formula, space group, system, method, result
MgTi4MnBi2, I4/mcm, "double counting: fixed, kelvin: 600", PBEsol+DMFT at 600 K with a fixed double counting, "minimum of the magnetic-ion character at the VBM and at the CBM (DMFT, 0 if gapless or if the gap is set by a wide band) 0.0 %"
Be2IrCo, Fm-3m, "double counting: fixed, kelvin: 600", PBEsol+DMFT at 600 K with a fixed double counting, "minimum of the magnetic-ion character at the VBM and at the CBM (DMFT, 0 if gapless or if the gap is set by a wide band) 0.0 %"
Mn4RuPd3, I4/mmm, "double counting: fixed, kelvin: 600", PBEsol+DMFT at 600 K with a fixed double counting, "minimum of the magnetic-ion character at the VBM and at the CBM (DMFT, 0 if gapless or if the gap is set by a wide band) 0.0 %; mean persistent Mn moment (DMFT) 3.8 Bohr magnetons"
MnV2O4, I41/a, "double counting: following, kelvin: 600", PBEsol+DMFT at 600 K, "minimum of the magnetic-ion character at the VBM and at the CBM (DMFT, 0 if gapless or if the gap is set by a wide band) 86 %; mean persistent Mn moment (DMFT) 4.8 Bohr magnetons"